{"compound": "tetragonal ZnPt₆V", "space_group": "P4/mmm, tetragonal", "method": "DFT-r2SCAN", "remark": "metallic, and in good metals electrons carry most of the heat", "bulk/shear modulus ratio": 2.52, "P-wave velocity VP [km s⁻¹]": 4.56, "transverse sound velocity [km s⁻¹]": 2.32, "average sound velocity [km s⁻¹]": 2.60, "Debye temp. [K]": 316, "κ_min [W m⁻¹ K⁻¹]": 0.85}
{"compound": "WPdPt2", "space_group": "P4/mmm", "method": "DFT-r2SCAN", "remark": "metallic, and in good metals electrons carry most of the heat", "bulk/shear modulus ratio": 2.58, "P-wave velocity VP [km s⁻¹]": 4.53, "transverse sound velocity [km s⁻¹]": 2.29, "average sound velocity [km s⁻¹]": 2.56, "Debye temp. [K]": 308, "κ_min [W m⁻¹ K⁻¹]": 0.82}
{"compound": "monoclinic K₂CoSe₂O₆", "space_group": "C2/m, monoclinic", "method": "r2SCAN+U", "bulk/shear modulus ratio": 2.07, "P-wave velocity VP [km s⁻¹]": 5.00, "transverse sound velocity [km s⁻¹]": 2.71, "average sound velocity [km s⁻¹]": 3.02, "Debye temp. [K]": 366, "κ_min [W m⁻¹ K⁻¹]": 0.96}
{"compound": "polydymite (trinickel tetrasulfide)", "method": "DFT-r2SCAN", "remark": "metallic, and in good metals electrons carry most of the heat", "bulk/shear modulus ratio": 1.98, "P-wave velocity VP [km s⁻¹]": 5.93, "transverse sound velocity [km s⁻¹]": 3.26, "average sound velocity [km s⁻¹]": 3.63, "Debye temp. [K]": 439, "κ_min [W m⁻¹ K⁻¹]": 1.1}
{"compound": "orthorhombic Ga₂ZnZr₂", "space_group": "Fdd2, orthorhombic", "method": "DFT-r2SCAN", "remark": "metallic, and in good metals electrons carry most of the heat", "bulk/shear modulus ratio": 1.55, "P-wave velocity VP [km s⁻¹]": 5.59, "transverse sound velocity [km s⁻¹]": 3.29, "average sound velocity [km s⁻¹]": 3.64, "Debye temp. [K]": 415, "κ_min [W m⁻¹ K⁻¹]": 0.99}
{"compound": "rhombohedral C₁₈H₄₈Si₄Sn", "space_group": "R3, rhombohedral", "method": "r2SCAN+rVV10", "bulk/shear modulus ratio": 2.08, "P-wave velocity VP [km s⁻¹]": 3.51, "transverse sound velocity [km s⁻¹]": 1.90, "average sound velocity [km s⁻¹]": 2.12, "Debye temp. [K]": 301, "κ_min [W m⁻¹ K⁻¹]": 0.93}
{"compound": "tetragonal InTi₄Ge₇", "space_group": "I4̄m2, tetragonal", "method": "DFT-r2SCAN", "remark": "metallic, and in good metals electrons carry most of the heat", "bulk/shear modulus ratio": 1.50, "P-wave velocity VP [km s⁻¹]": 5.64, "transverse sound velocity [km s⁻¹]": 3.35, "average sound velocity [km s⁻¹]": 3.71, "Debye temp. [K]": 433, "κ_min [W m⁻¹ K⁻¹]": 1.1}
{"compound": "orthorhombic Y₄SbSe₂", "space_group": "Cmcm, orthorhombic", "method": "r2SCAN+rVV10", "remark": "metallic, and in good metals electrons carry most of the heat", "bulk/shear modulus ratio": 2.60, "P-wave velocity VP [km s⁻¹]": 4.47, "transverse sound velocity [km s⁻¹]": 2.25, "average sound velocity [km s⁻¹]": 2.53, "Debye temp. [K]": 253, "κ_min [W m⁻¹ K⁻¹]": 0.56}
{"compound": "tetragonal ZnFeTi₄", "space_group": "P4/mmm, tetragonal", "method": "DFT-r2SCAN", "remark": "metallic, and in good metals electrons carry most of the heat", "bulk/shear modulus ratio": 2.06, "P-wave velocity VP [km s⁻¹]": 6.30, "transverse sound velocity [km s⁻¹]": 3.42, "average sound velocity [km s⁻¹]": 3.82, "Debye temp. [K]": 460, "κ_min [W m⁻¹ K⁻¹]": 1.2}
{"compound": "rhombohedral ZnMg₂TeO₆", "space_group": "R3, rhombohedral", "method": "DFT-r2SCAN", "bulk/shear modulus ratio": 2.32, "P-wave velocity VP [km s⁻¹]": 6.64, "transverse sound velocity [km s⁻¹]": 3.47, "average sound velocity [km s⁻¹]": 3.88, "Debye temp. [K]": 525, "κ_min [W m⁻¹ K⁻¹]": 1.6}
{"compound": "orthorhombic PdNiB", "space_group": "Fdd2, orthorhombic", "method": "DFT-r2SCAN", "remark": "metallic, and in good metals electrons carry most of the heat", "bulk/shear modulus ratio": 3.43, "P-wave velocity VP [km s⁻¹]": 5.73, "transverse sound velocity [km s⁻¹]": 2.63, "average sound velocity [km s⁻¹]": 2.96, "Debye temp. [K]": 399, "κ_min [W m⁻¹ K⁻¹]": 1.3}
{"compound": "monoclinic Pd₃IrZr₄", "space_group": "Pm, monoclinic", "method": "DFT-r2SCAN", "remark": "metallic, and in good metals electrons carry most of the heat", "bulk/shear modulus ratio": 4.10, "P-wave velocity VP [km s⁻¹]": 4.57, "transverse sound velocity [km s⁻¹]": 1.96, "average sound velocity [km s⁻¹]": 2.22, "Debye temp. [K]": 248, "κ_min [W m⁻¹ K⁻¹]": 0.67}